DFT results

| Crystal | Space group | Case | Theory | Remark | Optical refractive index | Δn | lab value |
|---|---|---|---|---|---|---|---|
| ilmenite-type magnesium metatitanate | - | - | BLYP | of the electrons alone, at long wavelengths | 2.16 | 0.306 | refractive index = 2.19 (geikielite (hexagonal), mean index) |
| wurtzite zinc sulphide | - | at the r2SCAN+rVV10 geometry | DFT-r2SCAN | of the electrons alone, at long wavelengths | 2.32 | 0.0242 | ZnS (phase not stated): refractive index = 2.356 (298 K); ZnS (wurtzite, P63mc): size of the birefringence = 0.004 (single crystal, at 1400 nm) |
| sphalerite zinc telluride | - | - | BLYP | of the electrons alone, at long wavelengths | 3.11 | 0.000 | refractive index = 3.06 (zincblende, single crystal, at 589 nm, 298 K) |
| PbBi6O4(PO4)4 | P-1, no. 2 | - | HSE06, of the electrons alone, at long wavelengths | - | 2.017 | 0.057 | - |
| FeTi2NbO8 | C2/m, no. 12 | - | PBEsol+U, on the structure from r²SCAN+U, of the electrons alone, at long wavelengths | - | 2.787 | 0.232 | - |
| monoclinic FeNbO4 | P2/c | - | HSE06, on the structure from r²SCAN+U, of the electrons alone, at long wavelengths | - | 2.358 | 0.146 | - |